DFT results

| Compound | Space group | Functional | Remark | Result |
|---|---|---|---|---|
| TaRuGe | P-6m2 | SG4 | - | unit cell volume (3 atoms) 45.22 Å³ |
| Ga3PSb2 | I-4m2 | PBE | - | unit cell volume (12 atoms) 320.8 Å³; volume per atom 26.74 Å³ |
| XA-type Fe2CoSi | - | HSE06 | - | unit cell volume (16 atoms) 178.5 Å³ |
| LiScS2 | P3m1 | r2SCAN+rVV10 | - | unit cell volume (4 atoms) 77.28 Å³; volume per atom 19.32 Å³ |
| LiOsF6 | R-3 | SevenNet-0 (machine-learned potential) | - | unit cell volume (hexagonal axes, Z = 3) 340.1 Å³ |
| Mg2ScTiIr2Zn2 | P-4m2 | r2SCAN+SOC | - | unit cell volume 126.4 Å³; number of atoms in the cell 8 |
| ScSbSeTe2 | Cm | PET-OMAD-S+D3(BJ) (machine-learned potential) | - | unit cell volume (Z = 4) 498.2 Å³ |
| Sc3AuO6 | P-1 | MACE-MPA-0 (machine-learned potential) | - | unit cell volume 118.8 Å³; number of formula units Z 1 |
| FeAlNP | P3m1 | PBE | not the ground state | unit cell volume 59.78 Å³; number of formula units Z 1 |
| ordered InSb0.75P0.25 | P-43m | MACE-MPA-0 (machine-learned potential) | - | unit cell volume 268.3 Å³; number of atoms in the cell 8 |
| c-boron nitride | - | PET-MAD-S 1.6 (machine-learned potential) | - | unit cell volume 46.85 Å³; number of formula units Z 4 |
| gallium(III) sulfide | C2/m | HSE06+D3(BJ) | - | unit cell volume 436.8 Å³; number of atoms in the cell 20; volume per atom 21.84 Å³ |
| Sr2FeCrSe6 | Fm-3m | PBEsol | - | unit cell volume (Z = 4) 915.3 Å³ |
| ordered Ta0.5Nb0.5AsSe | C2/c | vdW-DF-cx | - | unit cell volume (24 atoms) 456.3 Å³ |
| MgRh2Ga | P4/mmm | r2SCAN | - | unit cell volume (4 atoms) 56.20 Å³; volume per atom 14.05 Å³ |
| Ru3CuAl2 | P4/mmm | vdW-DF3-opt1 | - | unit cell volume 78.28 Å³; number of formula units Z 1 |
| V3Co2Pt | P4/mmm | PBEsol | - | unit cell volume 72.89 Å³; number of atoms in the cell 6; volume per atom 12.15 Å³ |
| KCu3S2 | P-6m2 | HSE06 | - | unit cell volume (6 atoms) 119.9 Å³ |
| HfTiN | Cmmm | PBEsol | - | unit cell volume (12 atoms) 162.5 Å³ |
| CsPdRh2Te6 | P-31m | r2SCAN | - | unit cell volume 594.6 Å³; number of formula units Z 2; volume per atom 29.73 Å³ |
| Zr2Ge2SeO | P4mm | MACE-MPA-0 (machine-learned potential) | - | unit cell volume (Z = 1) 104.1 Å³ |
| nickel antimonide | F-43m | MACE-MPA-0 (machine-learned potential) | - | unit cell volume (8 atoms) 188.5 Å³ |
| Rh7Al | Fm-3m | r2SCAN | - | unit cell volume (32 atoms) 437.4 Å³ |
| Si4BiAs5 | P-3m1 | r2SCAN+rVV10 | - | unit cell volume (20 atoms) 492.8 Å³ |
| MnIn3P4 | I-42m | r2SCAN | - | unit cell volume (Z = 2) 390.4 Å³ |
| SbAl4PAs4 | Imm2 | PBEsol | - | unit cell volume 483.1 Å³; number of formula units Z 2 |
| YAlWSe6 | P312 | r2SCAN | - | unit cell volume (Z = 1) 222.2 Å³ |
| Fe3Co3Si2 | R3m | LDA | - | unit cell volume (hexagonal axes) 247.9 Å³; number of formula units Z 3 |
| Sr4SiI3Br | C2/m | r2SCAN | - | unit cell volume (Z = 4) 1452 Å³ |
| Cd4S3Te | P3m1 | r2SCAN | - | unit cell volume 221.6 Å³; number of formula units Z 1 |
| cesium lead bromide | Cmcm | PBEsol | - | unit cell volume (20 atoms) 744.4 Å³ |
| TiCd2Sn | P4/mmm | LDA | - | unit cell volume 74.83 Å³; number of formula units Z 1 |